Calculated properties

| Crystal | Symmetry | Case | Method | Remark | Result |
|---|---|---|---|---|---|
| monoclinic CaTa2O3(PO4)2 | C2/c | - | r2SCAN | - | B0 98 GPa |
| La8Ir4Au | R-3m | - | r2SCAN | - | ε2^inter(0.5 eV) 59; ε2^inter(0.75 eV) 35; ε2^inter(1 eV) 27; ε2^inter(1.25 eV) 26; ε2^inter(1.5 eV) 20; ε2^inter(2 eV) 11 |
| tetragonal YHf2Re6 | I41/amd | (1 0 3) surface | r2SCAN | - | work function φ 2.9 eV |
| Na14Cd2O9 | P-3 | Na vacancy, site 2c at 0 0 0.25, in the growth that favours it most | r2SCAN with HSE06 band edges | further charges may be stable | formation energy with the Fermi level at midgap 0.77 eV |